Calculated properties

tetragonal ZrH2 (101) on rhombohedral InF3 (01-12) by r2SCAN+rVV10 → shortest distance across 2.13 Å, interface dipole -0.315 eV
Ag2Mg7 in P-3m1, trigonal by DFT (r2SCAN) → resistivity times mean free path along worst axis 16.3 ×10⁻¹⁶ Ω m²
KDP-type monoammonium arsenate by r2SCANh → formation energy -0.94 eV per atom [experiment: formation enthalpy = -251.47 kcal/mol (298 K)]
NbAg3Se2S2(111) surface in Cmm2, orthorhombic, terminated by Ag (out of Ag2Se) over S, from the bulk band edges by hybrid DFT (HSE06) → surface ionization energy 5.09 eV
Sn3CuMg in Cmmm, orthorhombic by DFT (r2SCAN) → density 6.08 g/cm³, energy above competing phases 246 meV/atom, cohesive energy 2.94 eV/atom, states at Fermi level 0.36 per eV per atom
SiC, Mo migration by the interstitial mechanism, 3C, charge +1, unpaired electrons: 1 by hybrid DFT (HSE06) (remark: this method missed its lab check) → migration barrier (in all three dimensions) 2.05 eV
MgHgSe2 in I-42d, neutral Hg-on-Mg antisite, 32-atom cell, from the pure elements by hybrid DFT (HSE06) (remark: doubtful: it includes the strain energy of another functional's geometry) → formation energy 2.24 eV
CdI2-type hafnium(IV) sulfide, fluorine substituting for sulfur (F_S), in the growth limit that most favours this defect by r2SCAN+rVV10 with HSE06 band edges (remark: further charges may be stable) → formation energy with Fermi level at valence band top (charge 0) 1.10 eV
zirconium phosphate sulfate in Pc, monoclinic by hybrid DFT (HSE06) → calculated band gap 6.23 eV
Tl2LaAcTe3Se in C2/m, monoclinic by hybrid DFT (HSE06) → shortest distance from Te to its first shell of neighbours 3.241 Å, longest distance from Te to its first shell of neighbours 3.501 Å
Pu2Ru2CP2 in C2/m by DFT (r2SCAN) → states at Fermi level with spin-orbit coupling 0.69 per eV per atom
Cu4NiAl in P4/mmm, tetragonal by hybrid DFT (HSE06) → calculated band gap 0.00 eV
GeIr2Se5 in P2/m by r2SCAN+rVV10 → formation energy -0.45 eV per atom
Pt4Co in I4/mmm, tetragonal by DFT (r2SCAN) → net magnetic moment 0.67 μB per atom
(Al0.9375Sc0.0625)2O3 in R-3c, rhombohedral, randomly mixed alloy by DFT (r2SCAN) → volume 8.7 Å³ per atom
half-Heusler IrTiAs in F-43m, cubic, 600 K by DFT (r2SCAN) → frequency below which heat is carried (50%) 73 cm-1, frequency below which heat is carried (90%) 139 cm-1